DFT results

When the (001) surface of MoNi4Cu2Bi (I-4m2) (no spin) is calculated with DFT-r2SCAN, the E_vac − E_F is 4.17 eV. We ran DFT-r2SCAN on Ti4CNS2 (P-3m1) and found that its worst-axis ρ_0λ is 19.8 ×10⁻¹⁶ Ω m². We ran vdW-DF3-opt1 on Rb2LaAgI6 (P-3m1) and found that its volume per atom is 41.6 Å³/atom. When P on S's site in KNaS (Pnma) (in the growth that favours it most) is calculated with r2SCAN with HSE06 band edges, the formation energy at the VBM for charge state +3 is -0.77 eV, the formation energy at the VBM for charge state +2 is -0.13 eV, the formation energy at the VBM for charge state +1 is 0.23 eV, the formation energy at the VBM for charge state 0 is 0.92 eV and the formation energy at the VBM for charge state -1 is 3.02 eV. We ran r2SCAN+rVV10 on C5H4LiNO3S (P-1) and found that its energy above the convex hull is 225 meV atom⁻¹, its atomization energy per atom is 4.96 eV per atom and its mass per unit volume is 1.74 g/cm3. When Na2MnFeF7 (Imma) is calculated with r2SCAN+U, the effective density of states in the valence band at 300 K is 2.4e+20 cm⁻³, the splitting between the top valence band and the next same-spin band is 0.37 eV and the energy separation between the spin-up and spin-down valence-band maxima is 2.90 eV. We ran r2SCAN+rVV10 on Pd(001) on Si3N4(0001) (α-silicon nitride structure) (remark: this method failed its lab check) and found that its interface separation energy is 2.28 J m⁻², its adhesion energy W_ad (capped at twice the metal's surface energy) is 2.28 J m⁻² and its Young contact angle θ_Y is 85 °. When Tl5Te2At (I4/mcm) is calculated with r2SCAN+rVV10, the energy above the convex hull is 0.0 meV atom⁻¹, the mass per unit volume is 8.85 g/cm3 and the formation energy E_f calculated with spin–orbit coupling (SOC) is -0.343 eV per atom.